r2SCAN+rVV10 run on KAsS3 (P2_1, monoclinic) finished: electron band mass = 0.69 m_0
r2SCAN run on Sn4Ca4SrBa3 (Pm, monoclinic) finished: electron band mass = 0.27 m_0
r2SCAN run on K3Ca(PO4)2 (C2/m) finished: electron band mass = 2.30 m_0
WC run on W2CaBaO8 (I-4, tetragonal) (remark: doubtful) finished: electron band mass = 2.10 m_0
r2SCAN run on AlCuF6 (R-3, rhombohedral) finished: electron band mass = 13.00 m_0
PBEsol+D3 run on Al4Ga2P3Sb3 (P-4m2, tetragonal), biaxial ε∥ = -1.2%, (001) plane (remark: doubtful) finished: electron band mass = 0.27 m_0
r2SCAN+U run on Cr4OF11 (P-1, triclinic) finished: electron band mass = 25.00 m_0
r2SCAN run on AlGaIn2Te4 (C2, monoclinic) finished: electron band mass = 0.33 m_0
r2SCAN run on Ba2BiSbO6 (Fm-3m) finished: electron band mass = 0.34 m_0
r2SCAN run on MgSO4 (I-4, tetragonal) finished: electron band mass = 0.60 m_0
LDA run on ordered Mg0.125Cd0.875S (P3m1, trigonal) finished: electron band mass = 0.13 m_0
r2SCAN+rVV10 run on Mo3S2SeTe3 (Cm) finished: electron band mass = 0.60 m_0